Na₄BiSb₃Te₈ in R3̄m
functional: r2SCAN+rVV10
volume of the conventional unit cell (hexagonal axes, 48 atoms): 1506 Å³

SrAuN in C2/m
functional: r²SCAN
volume of the conventional unit cell: 518.2 Å³
number of atoms in the cell: 24

InSiSe₃ in P3̄1m
functional: vdW-DF-cx
volume of the conventional unit cell (Z = 2): 246.1 Å³

Na2ClBr in P4/mmm
functional: r²SCAN
volume of the conventional unit cell: 96.17 Å³
number of atoms in the cell: 4

Ga3AlN4 in Pm
functional: HSE06
volume of the conventional unit cell (8 atoms): 88.96 Å³

PtCuPTe₂ in Cmc2₁
functional: r²SCAN
volume of the conventional unit cell (20 atoms): 432.1 Å³
volume per atom: 21.60 Å³

B₄NAs₂Bi in I4̄
functional: HSE06
volume of the conventional unit cell (16 atoms): 202.2 Å³

Cd₄FeOTe₃Se in P1
functional: r²SCAN
volume of the conventional unit cell: 279.3 Å³
number of atoms in the cell: 10
volume per atom: 27.93 Å³

Ba₂(Se₂O₅)(SeO₃) in P1̄
functional: r²SCAN
volume of the conventional unit cell (26 atoms): 500.0 Å³

Ta₃Nb₃C₂N₄ in Cm
functional: GGA-PBEsol
volume of the conventional unit cell: 254.1 Å³
number of formula units Z: 2

HgCd₂SSe₂ in Cm
functional: r²SCAN
volume of the conventional unit cell (12 atoms): 334.6 Å³

LiNbSeS in P6₃mc
functional: r2SCAN+rVV10
volume of the conventional unit cell: 134.5 Å³
number of formula units Z: 2